rhombohedral SnP2S6 (No. 146) by vdW-DF3-opt2 → conventional cell volume (hexagonal axes, Z = 3) 601.6 Å³, volume per atom 22.28 Å³
trigonal ScAl2BN4 (No. 156) by MACE-MPA-0 (machine-learned potential) → unit cell volume 83.42 Å³, number of atoms in the cell 8
tetragonal BaSrCl4 (No. 123) by DFT-LDA → unit cell volume 167.0 Å³, number of formula units Z 1
tetragonal SrSnO2 (No. 99) by r²SCAN+rVV10 → unit cell volume 67.87 Å³, number of formula units Z 1
MnNi6As (P4/mmm) by r²SCAN → unit-cell volume (8 atoms) 89.76 Å³
tetragonal CaMn2Si2 (No. 139) by r²SCAN → unit cell volume 175.8 Å³, number of atoms in the cell 10
orthorhombic Li2HgSiSe4 (No. 40) by PET-OMAD-S (machine-learned potential) → unit-cell volume 763.7 Å³, number of formula units Z 4
tetragonal BaIn2Al2 (No. 139) by r²SCAN+rVV10 → unit cell volume (10 atoms) 263.8 Å³, volume per atom 26.38 Å³
triclinic Sr3MoO6 (No. 1) by r²SCAN → volume of the conventional unit cell (60 atoms) 853.2 Å³
trigonal Bi2Sn2PoTe4 (No. 164) by optB86b-vdW → volume of the conventional unit cell 306.2 Å³, number of formula units Z 1, volume per atom 34.02 Å³
trigonal InAl2N3 (No. 156) by GGA-PBEsol → cell volume (Z = 1) 72.39 Å³
orthorhombic Au10Al2Bi (No. 69) by r²SCAN → cell volume 988.5 Å³, number of atoms in the cell 52, volume per atom 19.01 Å³